Computed values

Y2MgAu4Si3 [P-4m2] was studied in DFT-r2SCAN, where its Fermi-level density of states g(E_F) in the presence of SOC equals 0.29 per eV per atom.

Within r²SCAN+rVV10, Bi3CaBa [Pnna] is found to have a Fermi-level density of states g(E_F) in the presence of SOC of 0.27 per eV per atom.